{"formula": "TaHfW4Mo2", "sg": "P-4m2", "xc": "r2SCAN+D3(BJ)", "unit-cell volume [Å³]": 130.3, "number of formula units Z": 1}
{"formula": "HfMo₂", "sg": "No. 227", "xc": "PBEsol", "unit-cell volume (Z = 8) [Å³]": 419.5}
{"formula": "InAl5Sb6", "sg": "Pm", "xc": "r2SCAN", "unit-cell volume (12 atoms) [Å³]": 364.9, "volume per atom [Å³]": 30.41}
{"formula": "EuIn₂", "sg": "No. 74", "xc": "MACE-MPA-0 (machine-learned potential)", "unit-cell volume (12 atoms) [Å³]": 344.8}
{"formula": "AlCuIr₂", "sg": "No. 123", "xc": "r2SCAN", "unit-cell volume [Å³]": 52.61, "number of formula units Z": 1}
{"formula": "GaMnOs₆", "sg": "No. 187", "xc": "HISS", "unit-cell volume (Z = 1) [Å³]": 106.1}
{"formula": "NiO₅Te₂", "sg": "No. 62", "xc": "r2SCAN+U", "unit-cell volume (Z = 8) [Å³]": 921.0}
{"formula": "Ag₃Al", "sg": "No. 187", "xc": "rSCAN", "unit-cell volume (Z = 1) [Å³]": 67.00}
{"formula": "Pd9CuAu2", "sg": "P4/mmm", "xc": "r2SCAN", "unit-cell volume [Å³]": 181.1, "number of formula units Z": 1, "volume per atom [Å³]": 15.09}
{"formula": "Sn3TiS7Te", "sg": "P3m1", "xc": "rVV10", "unit-cell volume [Å³]": 285.4, "number of atoms in the cell": 12}
{"formula": "Zr7TaCo2Ni2", "sg": "Cmm2", "xc": "MACE-MPA-0 (machine-learned potential)", "unit-cell volume (Z = 2) [Å³]": 434.2}
{"formula": "Ga₂Nb₃", "sg": "No. 127", "xc": "MACE-MPA-0 (machine-learned potential)", "unit-cell volume [Å³]": 169.1, "number of atoms in the cell": 10}